First-principles data

Within r2SCAN+rVV10, Bi₂F₇Tl (space group Cmmm) is found to have a unit cell volume of 373.6 Å³, a number of formula units Z of 2 and a volume per atom of 18.68 Å³.
Cs3YAs2 (space group Ibam) was studied in r²SCAN, where its unit cell volume (Z = 4) equals 1050 Å³ and its volume per atom equals 43.76 Å³.
Within SevenNet-0 (machine-learned potential), Sc3Au2Rh (space group P4/mmm) is found to have a cell volume of 113.8 Å³ and a number of atoms in the cell of 6.
F₂HgSr (space group R3̄m) was studied in HSE06, where its unit cell volume (hexagonal axes) equals 368.9 Å³ and its number of atoms in the cell equals 12.
CuInSTe (space group P1) was studied in GGA-PBEsol, where its volume of the conventional unit cell equals 396.9 Å³, its number of atoms in the cell equals 16 and its volume per atom equals 24.81 Å³.
Mo₃Nb₅ (space group P4/mmm) was studied in PET-MAD-S 1.6 (machine-learned potential), where its conventional cell volume equals 138.1 Å³, its number of atoms in the cell equals 8 and its volume per atom equals 17.27 Å³.
defect chalcopyrite HgIn₂Te₄ was studied in r2SCAN+rVV10, where its volume of the conventional unit cell (Z = 2) equals 492.0 Å³.
Within r²SCAN, Ga4NPAs2 (space group Amm2) is found to have a volume of the conventional unit cell of 303.6 Å³ and a number of atoms in the cell of 16.
Within r²SCAN, Ca₂MnO₆Ta (space group P2₁/c) is found to have a unit cell volume of 232.6 Å³ and a number of formula units Z of 2.
Mo₃NbTa₂ (space group R3̄m) was studied in PET-MAD-S 1.6 (machine-learned potential), where its conventional cell volume (hexagonal axes) equals 308.6 Å³ and its number of atoms in the cell equals 18.
C30H34O2 (space group P-1) was studied in r2SCAN+rVV10, where its conventional cell volume equals 556.4 Å³ and its number of atoms in the cell equals 66.
zinc-blende beryllium selenide was studied in GFN1-xTB (tight binding), where its unit cell volume equals 136.1 Å³ and its number of atoms in the cell equals 8.
Within r²SCAN, NScTa (space group P4/nmm) is found to have a volume of the conventional unit cell (24 atoms) of 330.2 Å³.
ClPZn₂ (space group P3m1) was studied in PET-OMAD-S+D3(BJ) (machine-learned potential), where its unit cell volume (4 atoms) equals 83.26 Å³.
zirconium tin carbide MAX phase (space group P6₃/mmc) was studied in LAK, where its conventional cell volume equals 149.3 Å³ and its number of formula units Z equals 2.
Hf₃N₄Zr (space group C2/m) was studied in r²SCAN, where its unit cell volume equals 186.1 Å³ and its number of formula units Z equals 2.
Within HISS, Ge₄OS₇ (space group P1) is found to have a cell volume of 275.6 Å³, a number of atoms in the cell of 12 and a volume per atom of 22.97 Å³.
Al₆Ni₇Si₂ (space group R3̄m) was studied in r²SCAN, where its unit cell volume (hexagonal axes, 45 atoms) equals 539.5 Å³.
S₃Se₅Sn₂W₂ (space group P3m1) was studied in PBE+D3(BJ), where its unit cell volume equals 253.4 Å³ and its number of atoms in the cell equals 12.
Fe₄Ga₂Ni (space group C2/m) was studied in GGA-PBEsol, where its unit cell volume (Z = 2) equals 160.2 Å³.
Within LDA, fluorite-type silica (space group Fm3̄m) is found to have a volume of the conventional unit cell of 92.52 Å³ and a number of formula units Z of 4.
Nb₃Sn₈Ta (space group P422) was studied in GGA-PBEsol, where its volume of the unit cell equals 262.2 Å³ and its number of formula units Z equals 1.
Within r²SCAN, ScTiW₄ (space group F4̄3m) is found to have a volume of the unit cell of 425.3 Å³, a number of atoms in the cell of 24 and a volume per atom of 17.72 Å³.
FeNi₄Pd (space group C2/m) was studied in r²SCAN, where its cell volume (Z = 2) equals 138.6 Å³ and its volume per atom equals 11.55 Å³.